SbSe2 (C2/m) was studied in PET-OMat-S+D3(BJ) (machine-learned potential), where its unit cell volume (Z = 8) equals 626.6 Å³. Within CHGNet 0.3.0 (machine-learned potential), δ-LiAlO2 is found to have a unit-cell volume of 130.5 Å³ and a number of formula units Z of 4.